Calculated properties

Calculations on Ru2TaGe [#139] with DFT (r2SCAN) yield a ΔE_hull of 77 meV per atom, an E_coh of 6.46 eV atom⁻¹, a DOS(EF) of 0.42 per eV per atom, a γ_band of 4.00 mJ/(mol K²), a volumetric mass density of 12.85 g cm⁻³ and a heat of formation with spin-orbit effects included of -0.358 eV atom⁻¹.